DFT results

At the DFT (r2SCAN) level, intermetallic Hf4PtAg (P4/mmm, tetragonal) shows a unit cell volume (6 atoms) of 119.5 Å³.